| compound | space group | theory | result |
|---|---|---|---|
| Mg₂SnO₃ | P3̄m1 | PBEsol | unit cell volume (Z = 1) 68.10 Å³; volume per atom 11.35 Å³ |
| rock-salt TiN | Fm-3m | PBE | unit cell volume (8 atoms) 76.72 Å³ |
| zeta′-Au₅Sn | - | r2SCAN+rVV10 | cell volume (hexagonal axes, 18 atoms) 325.1 Å³ |
| Cu₂HgSnSe₃S | Cm | MACE-MPA-0 (machine-learned potential) | unit-cell volume 393.5 Å³; number of formula units Z 2 |
| LiTaSe2 | P-6m2 | SCAN | cell volume V 73.78 Å³; number of atoms in the cell 4 |
| ordered CuIn₀.₅Ga₀.₅S₂ | I4̄2m | r2SCAN+SOC | cell volume 317.2 Å³; number of atoms in the cell 16 |
| Zr₂Ag₂ZnF₁₄ | C2/m | HSE06 | volume of the conventional unit cell (38 atoms) 557.3 Å³; volume per atom 14.67 Å³ |
| ordered Ga₀.₅Al₀.₅As | Cm | GFN1-xTB (tight binding) | unit cell volume (24 atoms) 547.7 Å³ |
| C17H50Br | P1 | r2SCAN+rVV10 | volume of the conventional unit cell 603.8 Å³; number of formula units Z 1; volume per atom 8.880 Å³ |
| PbCd₃Se₂Te₂ | Pm | LDA | unit-cell volume 500.1 Å³; number of atoms in the cell 16; volume per atom 31.26 Å³ |
| gallium antimonide (GaSb) | R3̄m | PET-OMAD-S (machine-learned potential) | unit cell volume (hexagonal axes) 345.2 Å³; number of formula units Z 6; volume per atom 28.77 Å³ |
| Zn₄TaNbO₉ | P3c1 | PET-OMat-S (machine-learned potential) | volume of the conventional unit cell (Z = 2) 342.9 Å³ |
| NaAl₂TaO₆ | R3̄ | HSE06 | conventional cell volume (hexagonal axes) 328.0 Å³; number of atoms in the cell 30 |
| In₃GaAs₄ | P4̄m2 | PET-OMAD-S (machine-learned potential) | unit cell volume 214.7 Å³; number of formula units Z 1 |
| Sr₂RuNbO₆ | P4/mmm | PBE | unit cell volume (Z = 1) 129.7 Å³ |
| Tm2TiO5 | C2/c | HSE06 | cell volume V (64 atoms) 887.0 Å³; volume per atom 13.86 Å³ |